Calculated properties

Ga9Ni2Ca3 [Immm] | r²SCAN | E_hull: 60 meV atom⁻¹ | cohesion energy: 3.41 eV atom⁻¹ | electronic DOS g(E_F): 0.35 per eV per atom | unrenormalised electronic heat capacity coefficient: 11.3 mJ/(mol K²) | density ρ: 5.81 g/cm3
GdNi3Al9 [R32] | r2SCAN+DMFT at 600 K with a fixed double counting | relative DMFT spectral weight of the magnetic ions at the poorer gap edge (taken as 0 for no gap or a gap set by a wide band): 0.00 % | electronic heat capacity coefficient by DMFT: 5.6 mJ/(mol K²)
AlCoSc2 [P4/mmm] | PBEsol+DMFT | Sommerfeld coefficient γ: 10.784 mJ/(mol K²)
perovskite potassium magnesium hydride (KMgH3) | r²SCAN | C_v(50 K): 11.0 J/(mol K) | C_v(100 K): 30.0 J/(mol K) | C_v(200 K): 52.0 J/(mol K) | C_v(298 K): 70.0 J/(mol K) | C_v(600 K): 101.5 J/(mol K) | C_v(1000 K): 115.0 J/(mol K)
InY5 [Cmmm] | r²SCAN | E_hull: 66 meV atom⁻¹ | cohesion energy: 4.01 eV atom⁻¹ | electronic DOS g(E_F): 1.02 per eV per atom | unrenormalised electronic heat capacity coefficient: 14.46 mJ/(mol K²) | density ρ: 5.06 g/cm3
RhAsSe [P213] | r²SCAN | S_vib at 50 K: 4.2 J/(mol K) | S_vib at 100 K: 21.0 J/(mol K) | S_vib at 200 K: 57.0 J/(mol K) | S_vib at 298 K: 83.4 J/(mol K) | S_vib at 600 K: 133.2 J/(mol K) | S_vib at 1000 K: 171.0 J/(mol K)
NbAg3S4 [P-43m] | r2SCAN+rVV10 | C_v(50 K): 66.4 J/(mol K) | C_v(100 K): 116.0 J/(mol K) | C_v(200 K): 164.8 J/(mol K) | C_v(298 K): 182.4 J/(mol K) | C_v(600 K): 195.2 J/(mol K) | C_v(1000 K): 197.6 J/(mol K)
Hf10Si7 [P-31m] | r²SCAN | E_hull: 82 meV atom⁻¹ | cohesion energy: 6.43 eV atom⁻¹ | electronic DOS g(E_F): 0.41 per eV per atom | unrenormalised electronic heat capacity coefficient: 16.3 mJ/(mol K²) | density ρ: 10.71 g/cm3 | E_form (SOC): -0.764 eV atom⁻¹
Ti3Mg2 [C2/m] | PET-OMat, harmonic, on a structure that the potential relaxed and DFT didn't | ω_upper/ω_lower of the lowest phonon gap (MLIP, 1 if none): 1 | ZPE (MLIP): 32.4 meV atom⁻¹ | vibrational entropy at 298 K by a learned potential: 157.5 J/(mol K)
CaTiIr2 [P4/mmm] | r²SCAN | E_hull: 33 meV atom⁻¹ | cohesion energy: 5.96 eV atom⁻¹ | electronic DOS g(E_F): 0.35 per eV per atom | unrenormalised electronic heat capacity coefficient: 3.28 mJ/(mol K²) | density ρ: 11.48 g/cm3 | E_form (SOC): -0.689 eV atom⁻¹
Li10B14O25Cl2 [F23] | r²SCAN | S_vib at 50 K: 15 J/(mol K) | S_vib at 100 K: 87 J/(mol K) | S_vib at 200 K: 321 J/(mol K) | S_vib at 298 K: 561 J/(mol K) | S_vib at 600 K: 1178 J/(mol K) | S_vib at 1000 K: 1749 J/(mol K)
RuNiBa2O6 [Fm-3m] | r2SCAN+U | E_hull: 21 meV atom⁻¹ | electronic DOS g(E_F): 0.68 per eV per atom | unrenormalised electronic heat capacity coefficient: 16.1 mJ/(mol K²) | density ρ: 6.82 g/cm3
CaYSe2 [P4/mmm] | PBEsol | softest optical mode frequency at q = 0 (negative if unstable): 84.55 1/cm | direction-averaged CLTE at 300 K: 13.18 10⁻⁶/K | linear thermal expansion coefficient perpendicular to the c axis at 300 K: 13.14 10⁻⁶/K | α_c at 300 K: 13.25 10⁻⁶/K | thermodynamic Grüneisen parameter γ_th at 300 K: 1.653 | heat capacity at constant pressure (300 K): 97.72 J/(mol K)
TaBSe [R-3m] | r2SCAN+rVV10 | E_hull: 0.0 meV atom⁻¹ | cohesion energy: 6.66 eV atom⁻¹ | electronic DOS g(E_F): 0.16 per eV per atom | unrenormalised electronic heat capacity coefficient: 1.14 mJ/(mol K²) | density ρ: 9.97 g/cm3 | E_form (SOC): -0.878 eV atom⁻¹
AgIn2SbTe2 [Cmc21] | r2SCAN+rVV10 | C_v(50 K): 79.8 J/(mol K) | C_v(100 K): 121.8 J/(mol K) | C_v(200 K): 141.6 J/(mol K) | C_v(298 K): 145.8 J/(mol K) | C_v(600 K): 148.8 J/(mol K) | C_v(1000 K): 149.4 J/(mol K)
Mg5Pd4In4 [I4/m] | r²SCAN | E_hull: 56 meV atom⁻¹ | cohesion energy: 3.12 eV atom⁻¹ | electronic DOS g(E_F): 0.29 per eV per atom | unrenormalised electronic heat capacity coefficient: 8.8 mJ/(mol K²) | density ρ: 6.66 g/cm3
AlZn3Ag12 [P4/mmm] | r²SCAN | E_hull: 26 meV atom⁻¹ | cohesion energy: 2.67 eV atom⁻¹ | electronic DOS g(E_F): 0.28 per eV per atom | unrenormalised electronic heat capacity coefficient: 10.6 mJ/(mol K²) | density ρ: 9.53 g/cm3
Nb2CN [P63/mmc] | PBEsol+DMFT | Sommerfeld coefficient γ: 3.480 mJ/(mol K²)
delafossite PdRhO2 | PBEsol+DMFT | Sommerfeld coefficient γ: 1.812 mJ/(mol K²)
amorphous Ti50Al50 | r²SCAN (remark: a learned potential made the glass; some cells are partly ordered) | electronic DOS g(E_F): 0.78 per eV per atom | bare band specific-heat coefficient γ_b: 2.2 ×10⁻⁴ k_B/K per atom
CoAg6Al [P4/mmm], +1.5% biaxial strain in the (001) plane | PBEsol+DMFT | Sommerfeld coefficient γ: 39.800 mJ/(mol K²)
Pd2RhSb4 [C2/m] | r²SCAN | E_hull: 50 meV atom⁻¹ | cohesion energy: 3.81 eV atom⁻¹ | electronic DOS g(E_F): 0.37 per eV per atom | unrenormalised electronic heat capacity coefficient: 6.02 mJ/(mol K²) | density ρ: 8.85 g/cm3 | E_form (SOC): -0.406 eV atom⁻¹
non-crystalline Si0.15As0.05Te0.5S0.3 | r2SCAN+rVV10 (remark: a learned potential made the glass; the alloy has partly unmixed) | phonon entropy at 300 K: 4.81 k_B per atom | phonon zero-point energy: 34.1 meV atom⁻¹
Ga6MnSm2 [Fm-3m] | r²SCAN | C_v(50 K): 73.8 J/(mol K) | C_v(100 K): 155.7 J/(mol K) | C_v(200 K): 202.5 J/(mol K) | C_v(298 K): 214.2 J/(mol K) | C_v(600 K): 222.3 J/(mol K) | C_v(1000 K): 223.2 J/(mol K)